| crystal | symmetry | theory | remark | result |
|---|---|---|---|---|
| TaNb3P4 | Cmmm | PBE | - | unit cell volume 260.3 Å³; number of formula units Z 2; volume per atom 16.27 Å³ |
| β-LaYbS3 | - | PBEsol | doubtful: two programs disagree under PBEsol | unit cell volume (20 atoms) 457.4 Å³ |
| In2Ga3PAs4 | R3m | PET-MAD-S 1.6+D3(BJ) (machine-learned potential) | - | unit cell volume (hexagonal axes, 30 atoms) 724.6 Å³ |
| 2H-barium manganite | P63/mmc | r2SCAN+rVV10 | - | unit cell volume (Z = 2) 133.5 Å³; volume per atom 13.35 Å³ |
| NaYTl2 | Fm-3m | r2SCAN | - | unit cell volume (Z = 4) 421.0 Å³ |
| B3N2As | P3m1 | LAK | - | unit cell volume 51.15 Å³; number of formula units Z 1 |
| Sr3Ca | Pm-3m | r2SCAN | - | unit cell volume 212.9 Å³; number of formula units Z 1 |
| anatase TiO2 | I41/amd | PBE | - | unit cell volume (Z = 4) 140.0 Å³; volume per atom 11.67 Å³ |